Simulation summary

We ran LDA+SOC on Co3Ge2 (space group R-3m, no. 166) and found that its magnetic moment is 0.50 μB per formula unit. When SrGeN (space group P4/nmm, no. 129) is calculated with r²SCAN, the M_tot per f.u. is 0.00 μ_B. When Ti3InO6 (space group R3, no. 146) is calculated with revPBE (remark: another spin order may be lower), the total magnetic moment is 2.99 μB per formula unit. When PbZn15Ta8N24 (space group P1) is calculated with HSE06, the M_tot per f.u. is 0.00 μ_B.